Ti3Ge [Pm-3m] was studied in HSE06, where its volume of the unit cell equals 63.69 Å³ and its number of formula units Z equals 1.
Within LDA, TiGe [#62] is found to have a unit cell volume of 121.4 Å³ and a number of atoms in the cell of 8.
Within HSE06, Lu3CN [#156] is found to have a cell volume of 89.35 Å³ and a number of atoms in the cell of 5.
Within r²SCAN, In5AlP6 [#6] is found to have a volume of the unit cell of 297.1 Å³ and a number of atoms in the cell of 12.
Within HSE06, chalcopyrite NaPN2 [I-42d] is found to have a volume of the conventional unit cell of 171.7 Å³ and a number of formula units Z of 4.
SrHgSn [P3m1] was studied in r²SCAN, where its volume of the conventional unit cell (Z = 3) equals 277.6 Å³.
YScAlN3 [#156] was studied in PBEsol, where its unit cell volume (6 atoms) equals 67.43 Å³.
ReAu11Bi6Sb12Te6 [#143] was studied in r²SCAN, where its cell volume V equals 951.8 Å³, its number of atoms in the cell equals 36 and its volume per atom equals 26.44 Å³.
platinum (Pt) was studied in AM05, where its volume of the unit cell equals 59.70 Å³ and its number of atoms in the cell equals 4.
In6P5As [#8] was studied in PBEsol, where its volume of the conventional unit cell equals 617.0 Å³, its number of atoms in the cell equals 24 and its volume per atom equals 25.71 Å³.
Within MACE-MPA-0+D3(BJ) (machine-learned potential), beta-GaS [P63/mmc] is found to have a volume of the unit cell (8 atoms) of 170.8 Å³ and a volume per atom of 21.35 Å³.
Within HSE06+D3, La2Bi2O4IBr3 [#107] is found to have a volume of the unit cell of 558.5 Å³ and a number of atoms in the cell of 24.
Ba2Pt6Si [C2/m] was studied in r²SCAN, where its volume of the conventional unit cell equals 355.9 Å³, its number of formula units Z equals 2 and its volume per atom equals 19.77 Å³.
BaMoSbO6 [#149] was studied in PBEsol+U, where its unit cell volume (Z = 1) equals 139.9 Å³.
Y6NbO12 [#148] was studied in MS-PBEl, where its unit cell volume (hexagonal axes) equals 784.1 Å³ and its number of formula units Z equals 3.
Zr3Ni4Ge2Si2 [#71] was studied in r²SCAN, where its unit-cell volume equals 319.4 Å³ and its number of atoms in the cell equals 22.
Fe8O9 [#1] was studied in HSE06, where its volume of the conventional unit cell equals 348.5 Å³, its number of formula units Z equals 2 and its volume per atom equals 10.25 Å³.
YSc2GaN4 [#139] was studied in LDA, where its unit cell volume equals 182.6 Å³, its number of formula units Z equals 2 and its volume per atom equals 11.41 Å³.
Within r²SCAN, CaAuMgSi2 [#119] is found to have a unit cell volume of 192.8 Å³, a number of formula units Z of 2 and a volume per atom of 19.28 Å³.
NbAg7 [Im-3m] was studied in PBE, where its unit-cell volume (Z = 2) equals 287.7 Å³ and its volume per atom equals 17.98 Å³.
Within r²SCANh, Lu2SeF4 [#166] is found to have a cell volume (hexagonal axes) of 285.6 Å³ and a number of atoms in the cell of 21.
Within PBEsol, B3 beryllium telluride is found to have a unit cell volume (Z = 4) of 176.0 Å³.
Ta3TiC4 [#123] was studied in PBEsol, where its volume of the unit cell (Z = 1) equals 85.91 Å³ and its volume per atom equals 10.74 Å³.
Th14Hf7TiO44 [#1] was studied in r²SCAN, where its unit cell volume equals 911.5 Å³, its number of atoms in the cell equals 66 and its volume per atom equals 13.81 Å³.